DFT results

Q: What does r2SCAN+rVV10 give for C20H28CuN10O8 (P-1)?
A: The unit cell volume (67 atoms) is 598.3 Å³.

Q: What does MACE-MPA-0 (machine-learned potential) give for Ti2CoPt2CuAl2 (P-4m2) (remark: not the ground state)?
A: The unit cell volume is 113.7 Å³ and the number of formula units Z is 1.

Q: What does rev-vdW-DF2 give for NaSrN (P4/nmm)?
A: The unit cell volume (6 atoms) is 103.2 Å³.

Task: estimate the SevenNet-0 (machine-learned potential) result for ordered Cs0.5Rb0.5HCl2 (I422).
Answer: unit cell volume (16 atoms) 478.4 Å³

Task: estimate the PET-OMat-S (machine-learned potential) result for Co2FeAl (Cmmm).
Answer: unit cell volume 92.40 Å³ and number of atoms in the cell 8

Task: estimate the PBE+D3(BJ) result for MgAgZn2 (Fm-3m).
Answer: unit cell volume (16 atoms) 257.6 Å³

Task: estimate the mBEEF result for KMgZnBO3Br2 (R3).
Answer: unit cell volume (hexagonal axes, 27 atoms) 623.7 Å³

Q: What does r2SCAN+rVV10 give for Ge2NbMo2Te5 (I-42m)?
A: The unit cell volume is 862.8 Å³ and the number of formula units Z is 4.

Q: What does DFT (PBEsol) give for AlRu (P4/mmm)?
A: The unit cell volume (Z = 1) is 26.36 Å³ and the volume per atom is 13.18 Å³.

Task: estimate the r2SCAN meta-GGA result for K6BiSb (Fm-3m).
Answer: unit cell volume 1307 Å³ and number of formula units Z 4

Q: What does r2SCAN meta-GGA give for Ga3AlN2Sb2 (Cmm2)?
A: The unit cell volume is 296.8 Å³ and the number of formula units Z is 2.

Q: What does DFT (PBEsol) give for diantimony pentoxide (Sb2O5) (C2/c)?
A: The unit cell volume (28 atoms) is 326.5 Å³.

Q: What does MACE-MPA-0+D3(BJ) (machine-learned potential) give for Sc2InGaN4 (P3m1)?
A: The unit cell volume (8 atoms) is 110.2 Å³.

Q: What does PET-MAD-S 1.6 (machine-learned potential) give for Ba2MgCl4I2 (I4/mmm)?
A: The unit cell volume (18 atoms) is 668.3 Å³.

Task: estimate the r2SCAN meta-GGA result for TiTaH4 (I41/amd).
Answer: unit cell volume (24 atoms) 177.1 Å³

Task: estimate the r2SCAN meta-GGA result for TaW2Mo3C6 (P3m1).
Answer: unit cell volume (12 atoms) 127.0 Å³ and volume per atom 10.59 Å³

Q: What does r2SCAN+D3(BJ) give for antimony(III) selenide (Sb2Se3) (C2/m)?
A: The unit cell volume is 559.2 Å³, the number of atoms in the cell is 20 and the volume per atom is 27.96 Å³.

Q: What does r2SCAN meta-GGA give for Zr2MoC3 (C2/m)?
A: The unit cell volume is 287.8 Å³ and the number of formula units Z is 4.

Q: What does DFT (PBE) give for Ti4TeO3 (P-6m2)?
A: The unit cell volume (8 atoms) is 98.63 Å³.

Q: What does DFT (PBEsol) give for PbSnS2 (R-3m)?
A: The unit cell volume (hexagonal axes, Z = 3) is 294.9 Å³.

Q: What does SevenNet-l3i5+D3(BJ) (machine-learned potential) give for 2H beta-gallium monoselenide?
A: The unit cell volume (Z = 4) is 196.7 Å³ and the volume per atom is 24.59 Å³.

Task: estimate the PET-OMat-S (machine-learned potential) result for Co2Pt2Ni3 (R-3m).
Answer: unit cell volume (hexagonal axes) 263.1 Å³ and number of formula units Z 3

Q: What does r2SCAN+rVV10 give for TiSbTe4 (P2/c)?
A: The unit cell volume is 365.0 Å³ and the number of formula units Z is 2.

Task: estimate the r2SCAN meta-GGA result for ScZrP2 (P4/mmm).
Answer: unit cell volume 74.32 Å³ and number of formula units Z 1